Simulation summary

crystal	method	remark	result
D8m W$_5$Si$_3$(110) on a trigonal HfTe$_2$(0001) substrate	r2SCAN+rVV10	-	work of separation W$_{sep}$ 1.05 J/m2; minimum distance across the interface d$_{min}$ 2.77 Å; contact potential difference -0.207 eV
cubic InP(100) on a tetragonal CdSnAs$_2$(100) substrate, lattice match 3	r2SCAN+rVV10	-	ideal work of separation 1.82 J/m2; closest atomic contact across the interface 2.56 Å
hexagonal Co(0001) on a cubic BAs(111)B substrate	r2SCAN+rVV10	this method failed a lab check: work of separation	work of separation W$_{sep}$ 2.77 J/m2
hexagonal AlN(10$\bar{1}$0) on a cubic NaF(100) substrate	r2SCAN+rVV10	-	work of separation W$_{sep}$ 1.12 J/m2; minimum distance across the interface d$_{min}$ 1.85 Å; interfacial dipole shift 3.20 eV
cubic SrTl(111) on a tetragonal InBi(001) substrate	r2SCAN+rVV10	-	work of separation W$_{sep}$ 1.14 J/m2; minimum distance across the interface d$_{min}$ 3.14 Å; contact potential difference -1.94 eV
cubic Nb$_3$Al$_2$C(100) on a ferroelectric orthorhombic HfO$_2$(100) substrate	r2SCAN+rVV10	this method failed a lab check: work of separation	work of separation W$_{sep}$ 2.19 J/m2
hexagonal AlN(10$\bar{1}$0) on a hexagonal Si$_3$N$_4$(11$\bar{2}$0) substrate	r2SCAN+rVV10	-	work of separation W$_{sep}$ 1.93 J/m2; minimum distance across the interface d$_{min}$ 1.54 Å; interfacial dipole shift -2.75 eV
F-43m ThNiSn(110) on F-43m GaAs(110)	r2SCAN+rVV10	-	work of separation W$_{sep}$ 1.61 J/m2; minimum distance across the interface d$_{min}$ 2.40 Å; interfacial dipole shift -1.15 eV
rhombohedral BaTiF$_6$(11$\bar{2}$0) on a hexagonal BN(0001) substrate	r2SCAN+rVV10	-	work of separation W$_{sep}$ 0.247 J/m2; minimum distance across the interface d$_{min}$ 2.77 Å; interfacial dipole shift 0.115 eV
cubic NaCl(100) on a tetragonal BaSrTi$_2$O$_6$(110) [perovskite (100)] substrate	r2SCAN+rVV10	-	work of separation W$_{sep}$ 1.11 J/m2; minimum distance across the interface d$_{min}$ 2.51 Å; interfacial dipole shift 0.0572 eV
hexagonal ZnO(10$\bar{1}$0) on a cubic CaO(100) substrate	r2SCAN+rVV10	-	work of separation W$_{sep}$ 1.16 J/m2; minimum distance across the interface d$_{min}$ 2.05 Å; interfacial dipole shift 1.59 eV
Cu(001) coating on CuAlO$_2$(01$\bar{1}$2) (delafossite structure)	r2SCAN+rVV10	this method failed a lab check: a work of adhesion's change between two substrates	work of separation W$_{sep}$ 1.32 J/m2; adhesion energy W$_{ad}$ (capped at twice the metal's surface energy) 1.32 J/m2; equilibrium contact angle 110 degrees
cubic NaCl(110) on an orthorhombic Sr$_3$Sn$_2$O$_7$(100) substrate, lattice match 2	r2SCAN+rVV10	-	work of separation W$_{sep}$ 0.545 J/m2; minimum distance across the interface d$_{min}$ 2.33 Å; interfacial dipole shift 1.23 eV
RuAl(110) on MoB(110) (α-MoB structure)	r2SCAN+rVV10	-	work of separation W$_{sep}$ 3.92 J/m2; adhesion energy W$_{ad}$ (capped at twice the metal's surface energy) 3.92 J/m2; equilibrium contact angle 63 degrees; equilibrium interfacial distance d$_0$ 1.77 Å
tetragonal Cu$_2$ZnSnSe$_4$(100) on a cubic Ba$_2$MgWO$_6$(100) substrate	r2SCAN+rVV10	-	work of separation W$_{sep}$ 0.588 J/m2; minimum distance across the interface d$_{min}$ 1.86 Å; interfacial dipole shift 2.36 eV
F-43m CuI(110) on Fd-3m Si(110), fit 2	r2SCAN+rVV10	-	work of separation W$_{sep}$ 1.05 J/m2; minimum distance across the interface d$_{min}$ 2.31 Å; interfacial dipole shift -0.315 eV